Simulation summary

cesium chloride (CsCl2) (I4/mmm), uniaxial strain ε = -1.5% along [100] by PBEsol => lowest optical phonon at the zone centre (negative if imaginary) 19.87 cm⁻¹, mean electronic relative permittivity 3.239, long-wavelength refractive index (mean over directions) 1.800
scandium indium fluoride (ScInF4) (C2/c), In vacancy (V_{In}) by r2SCAN with HSE06 band edges => unpaired electrons (charge +1) 0.00, unpaired electrons (charge 0) 1, unpaired electrons (charge -1) 0.00
La3Ge2Cl (Immm) by r²SCAN => permittivity at 633 nm (ε1) 6.3, permittivity at 633 nm (ε2) 8.8
CdZnTe2(001) [P-4m2] [zincblende (100)]/lead titanate (100) [P4mm] interface by r2SCAN+rVV10 with HSE06 band edges => valence offset (film less substrate) 1.97 eV, conduction offset (film less substrate) 0.645 eV